compound; space group; case; functional; result
ordered MoTe₀.₅Se₁.₅; Pbcm, no. 57; temperature: 300; r2SCAN+rVV10; "lattice contribution to the thermal conductivity at room temperature, maximized over direction (Boltzmann equation, r2SCAN functional) 32.76 W m-1 K-1; average lattice thermal conductivity κ_L at room temperature without isotope scattering (Boltzmann transport equation, r2SCAN) 22.76 W m-1 K-1; relative weight of four-phonon processes in the scattering of heat-conducting phonons at room temperature (r2SCAN Boltzmann transport) 1.6 %; phonon mean-free-path at a normalised accumulated thermal conductivity of 0.5 at room temperature (Peierls–Boltzmann equation, r²SCAN) 175.3 nm; lattice thermal conductivity along the a axis at room temperature from the Boltzmann transport equation with r2SCAN 32.76 W m-1 K-1; phonon thermal conductivity along b at room temperature from r²SCAN Boltzmann transport calculations 2.05 W m-1 K-1"
RbCuHfS₃; Cmcm, no. 63; temperature: 300; r2SCAN; "lattice contribution to the thermal conductivity at room temperature, maximized over direction (Boltzmann equation, r2SCAN functional) 4.22 W m-1 K-1; average lattice thermal conductivity κ_L at room temperature without isotope scattering (Boltzmann transport equation, r2SCAN) 2.79 W m-1 K-1; relative weight of four-phonon processes in the scattering of heat-conducting phonons at room temperature (r2SCAN Boltzmann transport) 17.0 %; phonon mean-free-path at a normalised accumulated thermal conductivity of 0.5 at room temperature (Peierls–Boltzmann equation, r²SCAN) 14.4 nm; lattice thermal conductivity along the a axis at room temperature from the Boltzmann transport equation with r2SCAN 4.22 W m-1 K-1; phonon thermal conductivity along b at room temperature from r²SCAN Boltzmann transport calculations 0.86 W m-1 K-1"
MgSnAsP; Cc; temperature: 300; r2SCAN; "lattice contribution to the thermal conductivity at room temperature, maximized over direction (Boltzmann equation, r2SCAN functional) 16.14 W m-1 K-1; average lattice thermal conductivity κ_L at room temperature without isotope scattering (Boltzmann transport equation, r2SCAN) 14.50 W m-1 K-1; relative weight of four-phonon processes in the scattering of heat-conducting phonons at room temperature (r2SCAN Boltzmann transport) 8.6 %; phonon mean-free-path at a normalised accumulated thermal conductivity of 0.5 at room temperature (Peierls–Boltzmann equation, r²SCAN) 221.5 nm; lattice thermal conductivity along the a axis at room temperature from the Boltzmann transport equation with r2SCAN 13.00 W m-1 K-1; phonon thermal conductivity along b at room temperature from r²SCAN Boltzmann transport calculations 13.05 W m-1 K-1"
CuMgAuSiTe₄; I4̄, no. 82; -; r2SCAN+rVV10; lattice contribution to the thermal conductivity at room temperature, maximized over direction (Boltzmann equation, r2SCAN functional) 0.63 W m-1 K-1